amorphous Si56Ca44 oxide
functional: r2SCAN+rVV10
remark: a learned potential made the glass; this method failed its lab check; its conductivities tend to be low
κ_AF(300 K): 0.777 W/(m K)
D_th at 300 K: 0.396 mm²/s

amorphous Sn69Si23In8 oxide
functional: r2SCAN+rVV10
remark: a learned potential made the glass; this method failed its lab check; its conductivities tend to be low
κ_AF(300 K): 0.645 W/(m K)
D_th at 300 K: 0.286 mm²/s